Crystal  Space group  System  Functional  Result
monoclinic ZrO2  -  nitrogen–tantalum defect pair (N_O–Ta_Zr)  HSE06  net spin moment at charge +5 1 μ_B; net spin moment at charge +3 1 μ_B; net spin moment at charge 0 0 μ_B; net spin moment at charge -1 1 μ_B
molybdenite (MoS2)  P6_3/mmc  chlorine–rhenium defect pair (Cl_S–Re_Mo)  HSE06  net spin moment at charge +2 0 μ_B; net spin moment at charge +1 1 μ_B; net spin moment at charge 0 0 μ_B